Simulation summary

formula & space group & method & width of the hyperbolic frequency range [eV] & interband ε2 averaged over 800–2500 nm \\
\hline
C14 PuOs2 & - & r²SCAN & 0.00 & 62 \\
Sr2RhZn2 & C2/m & r²SCAN & 0.00 & 33 \\
nickel gallium silicide Ni5Ga2Si & I4/mmm, tetragonal & r²SCAN & 0.00 & 49 \\
lanthanum palladium silicide La2Pd12Si7 & P-3, trigonal & r²SCAN & 0.00 & 45 \\
intermetallic SrAg11Zn & C2/m, monoclinic & r²SCAN & 0.00 & 42 \\
intermetallic Mg5RhIn2 & I4/mmm, tetragonal & r²SCAN & 0.00 & 53 \\
intermetallic La2RuAg & Amm2, orthorhombic & r²SCAN & 0.00 & 35 \\
tantalum chromium boride TaCr2B6 & P6/mmm, hexagonal & r²SCAN & 0.00 & 41 \\
intermetallic Y4Ni3Al & Pmm2, orthorhombic & r²SCAN & 0.00 & 42 \\
intermetallic Ca5RhPd2 & Pbam, orthorhombic & r²SCAN & 0.00 & 29 \\
lanthanum gold telluride La2AuTe & Cmcm, orthorhombic & r²SCAN+rVV10 & 0.00 & 28 \\
Pd3Sn2P & Cmc21 & r²SCAN & 0.00 & 42 \\
intermetallic Ti2Ni9Al & P4/mmm, tetragonal & r²SCAN & 0.00 & 41 \\
magnesium palladium silicide Mg2Pd3Si & R-3m, rhombohedral & r²SCAN & 0.00 & 49 \\
intermetallic Y3Ni8Zn & R3m, rhombohedral & r²SCAN & 0.00 & 50 \\
strontium copper silicide SrCu2Si & Cmcm, orthorhombic & r²SCAN & 0.00 & 18 \\